O6 Sn2 Ti1 (space group C222) by DFT (PBE) → conventional cell volume (18 atoms) 403.4 Å³
Cl6 Li1 Re1 (space group C2/m) by r2SCAN+rVV10 → conventional cell volume 364.8 Å³, number of atoms in the cell 16, volume per atom 22.80 Å³
RbTlS (space group P21/m) by DFT (PBE) → conventional cell volume (Z = 2) 218.2 Å³
Ca1 Cu1 O1 S1 (space group P4/nmm) by r2SCAN meta-GGA → conventional cell volume 146.5 Å³, number of formula units Z 2
Ge1 Hf2 (space group I4/mcm) by SevenNet-l3i5 (machine-learned potential) → conventional cell volume 233.4 Å³, number of atoms in the cell 12
Cd1 Pt5 Si1 (space group P4/mmm) by r2SCAN meta-GGA → conventional cell volume 111.0 Å³, number of formula units Z 1, volume per atom 15.86 Å³
Hf1 O6 Sr2 Zr1 (space group C2/m) by DFT (PBEsol) → conventional cell volume (20 atoms) 272.0 Å³
Al1 O3 Rh1 (space group P6_3/mmc) by r2SCAN meta-GGA → conventional cell volume (Z = 2) 98.80 Å³
Hf1 O8 Zr3 (space group P1) by DFT (PBEsol) → conventional cell volume 133.8 Å³, number of atoms in the cell 12, volume per atom 11.15 Å³
Cu1 Pd2 Sb1 (space group P-6m2) by DFT (PBEsol) → conventional cell volume (Z = 1) 71.03 Å³
LiZnP (space group F-43m) by SCAN → conventional cell volume 184.5 Å³, number of formula units Z 4
S1 Se1 Te2 Ti2 (space group Imm2) by DFT (PBEsol) → conventional cell volume 288.9 Å³, number of formula units Z 2
Cd1 Fe4 Mn1 O8 (space group F-43m) by PBE+U → conventional cell volume (Z = 4) 666.4 Å³
I1 O6 Rb1 Ti1 (space group P312) by r2SCAN meta-GGA → conventional cell volume (Z = 1) 146.7 Å³, volume per atom 16.30 Å³
Al5InN6 (space group P2/m) by r2SCAN meta-GGA → conventional cell volume (Z = 1) 108.1 Å³, volume per atom 9.008 Å³
Cu1 In1 Se3 Zr1 (space group P2_1/m) by SCAN+rVV10 → conventional cell volume 287.4 Å³, number of formula units Z 2
Ga2 S2 Si1 (space group P-3m1) by r2SCAN+D4 → conventional cell volume 214.5 Å³, number of formula units Z 2
Rh3 Sc2 Zr1 (space group P4/mmm) by r2SCAN meta-GGA → conventional cell volume (6 atoms) 102.0 Å³, volume per atom 17.00 Å³
TlI-type TlBr by r2SCAN+rVV10 → conventional cell volume 261.4 Å³, number of formula units Z 4
AlBiCl6 (space group P312) by r2SCAN+D3(BJ) → conventional cell volume 219.5 Å³, number of atoms in the cell 8
Ag1 Cu1 Se3 (space group C2) by r2SCAN meta-GGA → conventional cell volume (20 atoms) 433.7 Å³
La6As2SbP3 (space group C2/m) by HSE06 hybrid DFT → conventional cell volume (24 atoms) 705.6 Å³
Ge2Si (space group C2/m) by LAK → conventional cell volume (12 atoms) 273.7 Å³
Au1 Lu1 Pd2 (space group I4/mmm) by r2SCAN meta-GGA → conventional cell volume (16 atoms) 276.8 Å³
In1 P1 by GFN1-xTB (tight binding) → conventional cell volume 213.3 Å³, number of atoms in the cell 8
Hf1 S6 Zr2 (space group P-3m1) by r2SCAN meta-GGA → conventional cell volume (9 atoms) 175.2 Å³, volume per atom 19.46 Å³
S4 V1 W1 (space group R3m) by PBE+D3(BJ) → conventional cell volume (hexagonal axes) 301.9 Å³, number of formula units Z 3
Ga3 Hf3 Ti2 (space group P6_3/mcm) by PET-OMat-S (machine-learned potential) → conventional cell volume (Z = 2) 293.0 Å³
Al1 In1 O3 (space group R3) by SevenNet-0 (machine-learned potential) → conventional cell volume (hexagonal axes, Z = 6) 335.9 Å³
FeBr2·2H2O (space group Cm) by r2SCAN+U+rVV10 → conventional cell volume (Z = 4) 545.4 Å³
Co3 Mo1 Pd2 Si3 (space group Amm2) by MACE-MPA-0 (machine-learned potential) → conventional cell volume (Z = 2) 222.9 Å³
BaCaCd2Si2 (space group Pmm2) by RPBE → conventional cell volume 172.8 Å³, number of formula units Z 1